Calculated properties

With r2SCAN, we obtain for Sc₄ZnC₂Pb in P-6m2 a cell volume of 144.4 Å³ and a number of atoms in the cell of 8. Calculations on zinc indium selenide in Aem2 with PBE yield a cell volume (28 atoms) of 799.6 Å³ and a volume per atom of 28.56 Å³.